Simulation summary

With r2SCAN, we obtain for Co₇Dy₂B₃ (space group P6/mmm) a net magnetisation without the 4f contribution of 5.65 μB per formula unit and a μ₀M (excl. 4f moments) of 0.48 T.

With r2SCAN+U, we obtain for CuHo₂B₈O₁₆ (space group Pbam) a net magnetisation without the 4f contribution of 1 μB per formula unit and a μ₀M (excl. 4f moments) of 0.044 T.

With r2SCAN, we obtain for Fe₄Er₃Ge₄ (space group Immm) a net magnetisation without the 4f contribution of 0.00 μB per formula unit.

Calculations on PaHo₂K₂S₆ (space group C2/m) with r2SCAN+rVV10 yield a net magnetisation without the 4f contribution of 1 μB per formula unit and a μ₀M (excl. 4f moments) of 0.038 T.